| Crystal | Symmetry | Functional | Result |
|---|---|---|---|
| CoBeAl | P4/nmm | r²SCAN | cell volume V (6 atoms) 63.48 Å³ |
| CrI₂ (chromium(II) iodide) | Pbcn, orthorhombic | r2SCAN+rVV10 | cell volume V (Z = 4) 374.2 Å³; volume per atom 31.18 Å³ |
| ScHf₂Ir₃ | P4/mmm, tetragonal | r²SCAN | cell volume V 102.7 Å³; number of formula units Z 1 |
| HgCd3Se2Te2 | R3m | HSE06 | cell volume V (hexagonal axes, 24 atoms) 771.9 Å³ |
| Pb3Zn2S5 | C2/m | r²SCAN | cell volume V 503.1 Å³; number of formula units Z 2 |
| Au₂Ga₂Te₃Se | C2, monoclinic | r²SCAN | cell volume V 458.5 Å³; number of atoms in the cell 16; volume per atom 28.66 Å³ |
| Fe₆Ge₅ | C2/m, monoclinic | r²SCAN | cell volume V 579.5 Å³; number of formula units Z 4; volume per atom 13.17 Å³ |
| Ni₄SnGe₃ | Pmn2₁, orthorhombic | r²SCAN | cell volume V 225.8 Å³; number of formula units Z 2 |
| NiPt2Fe | P4/mmm | EAM (force field) | cell volume V (Z = 1) 50.90 Å³ |
| Pb₂TiSnO₆ | P4/mmm, tetragonal | PBEsol | cell volume V 127.7 Å³; number of atoms in the cell 10; volume per atom 12.77 Å³ |
| PtPdSb₄ | Imma, orthorhombic | r²SCAN | cell volume V (48 atoms) 1147 Å³ |
| Ca₂CdPb | Fm3̄m, cubic | r²SCAN | cell volume V 458.4 Å³; number of formula units Z 4 |